Compound & Space group & Method & Result \\
\hline
Ni6Al3Si & P2_1/m & r2SCAN & absorptive part of the interband relative permittivity at 3 eV 8.5; absorptive part of the interband relative permittivity at 5 eV 11 \\
Ag2Ga3Al & C2/m & r2SCAN & absorptive part of the interband relative permittivity at 0.5 eV 128; absorptive part of the interband relative permittivity at 0.75 eV 107; absorptive part of the interband relative permittivity at 1 eV 77; absorptive part of the interband relative permittivity at 1.25 eV 56; absorptive part of the interband relative permittivity at 1.5 eV 45; absorptive part of the interband relative permittivity at 2 eV 31 \\